Hf2B (C2/m); r²SCAN; volume of the conventional unit cell: 395.0 Å³; number of atoms in the cell: 24
Y2S2Se (Immm); MACE-MPA-0+D3(BJ) (machine-learned potential); volume of the conventional unit cell: 266.5 Å³; number of atoms in the cell: 10
antifluorite Rb₂O (Fm-3m, No. 225); LAK; volume of the conventional unit cell (12 atoms): 313.7 Å³; volume per atom: 26.15 Å³
rhombohedral Pt1 Ru2 (R32, No. 155); PBEsol; volume of the conventional unit cell (hexagonal axes): 249.6 Å³; number of atoms in the cell: 18; volume per atom: 13.87 Å³
tetragonal Cu1 Mo1 Ti1 (P4/nmm, No. 129); PBEsol; volume of the conventional unit cell (6 atoms): 85.10 Å³
tetragonal Hg3 S4 Se2 Zn3 (P-4m2, No. 115); r2SCAN+rVV10; volume of the conventional unit cell (Z = 1): 279.5 Å³; volume per atom: 23.29 Å³
trigonal In1 Li1 P1 (P-3m1, No. 164); r²SCAN; volume of the conventional unit cell (6 atoms): 125.6 Å³
tetragonal Ga2 Ir1 Ru1 Sr1 (I-4m2, No. 119); r²SCAN; volume of the conventional unit cell (10 atoms): 191.9 Å³
orthorhombic Ga4 La1 Y1 Zn4 (Cmmm, No. 65); r²SCAN; volume of the conventional unit cell (20 atoms): 374.4 Å³; volume per atom: 18.72 Å³
Zn3(PO4)2 (P1); r2SCAN+rVV10; volume of the conventional unit cell: 142.0 Å³; number of formula units Z: 1
SrCrGe3O9 (Cc); PBE+U; volume of the conventional unit cell: 803.6 Å³; number of formula units Z: 4; volume per atom: 14.35 Å³
monoclinic Ag2 Mg1 S3 Se1 Zr1 (Pm, No. 6); vdW-DF-cx; volume of the conventional unit cell (8 atoms): 170.1 Å³
trigonal Cd2 Se1 Te1 (P3m1, No. 156); WC; volume of the conventional unit cell: 125.2 Å³; number of formula units Z: 1
monoclinic Al1 Fe1 H1 O4 (C2/m, No. 12); r2SCAN+rVV10; volume of the conventional unit cell (Z = 4): 227.4 Å³
tetragonal H2 Pd1 Rb2 (I4/mmm, No. 139); r2SCAN+D3(BJ); volume of the conventional unit cell: 228.5 Å³; number of formula units Z: 2
In9B (C2/m); r²SCAN; volume of the conventional unit cell: 3893 Å³; number of atoms in the cell: 160; volume per atom: 24.33 Å³
monoclinic Cd4 Ga1 In1 O6 (P2/m, No. 10); PBE; volume of the conventional unit cell: 161.9 Å³; number of formula units Z: 1; volume per atom: 13.49 Å³
Gd2Co3Ga (R-3m); r²SCAN; volume of the conventional unit cell (hexagonal axes): 290.2 Å³; number of atoms in the cell: 18
cubic Ba4 Po3 Te1 (Pm-3m, No. 221); HSE06; volume of the conventional unit cell (8 atoms): 365.4 Å³
Ni2VGa (Fm-3m); PBE+D3; volume of the conventional unit cell: 188.5 Å³; number of atoms in the cell: 16; volume per atom: 11.78 Å³
LaLu2TaO7 (Cmcm); PBEsol; volume of the conventional unit cell: 580.3 Å³; number of formula units Z: 4; volume per atom: 13.19 Å³
Cd6SSeTe4 (P3m1); LDA; volume of the conventional unit cell: 295.0 Å³; number of atoms in the cell: 12; volume per atom: 24.59 Å³
orthorhombic Ag1 In1 Zr1 (Pnma, No. 62); r²SCAN; volume of the conventional unit cell: 246.4 Å³; number of atoms in the cell: 12
cubic Ni2 Sc1 (Fd-3m, No. 227); r²SCAN; volume of the conventional unit cell (24 atoms): 320.6 Å³
trigonal As1 Ga3 Sb2 (P3m1, No. 156); PBEsol; volume of the conventional unit cell: 159.7 Å³; number of formula units Z: 1
TaOs2Be (Fm-3m); r²SCAN; volume of the conventional unit cell (Z = 4): 222.6 Å³
tetragonal Au1 Cs1 Se2 (P4/mbm, No. 127); r²SCAN; volume of the conventional unit cell: 263.8 Å³; number of atoms in the cell: 8
orthorhombic Mo2 Ta1 (Fmmm, No. 69); PBE; volume of the conventional unit cell (Z = 4): 198.3 Å³
tetragonal C2 Ni1 Zr1 (P4/nmm, No. 129); r²SCAN; volume of the conventional unit cell (8 atoms): 82.16 Å³
rhombohedral As1 Ga4 P2 Sb1 (R3m, No. 160); PBE; volume of the conventional unit cell (hexagonal axes, 24 atoms): 570.3 Å³
Ta2SiS2 (R-3m); PBE+D3(BJ); volume of the conventional unit cell (hexagonal axes): 272.7 Å³; number of formula units Z: 3
tetragonal Ag1 Al2 Ba1 Si1 (I4mm, No. 107); SOGGA; volume of the conventional unit cell: 212.0 Å³; number of atoms in the cell: 10